r²SCAN gives BaRhIn2 [Cmcm] a resistivity times mean free path along worst axis of 30.8 ×10⁻¹⁶ Ω m².
GGA-PBEsol predicts that monoclinic ordered RbLiCdSe1.5S0.5 [C2, No. 5] has a bulk modulus of 25 GPa.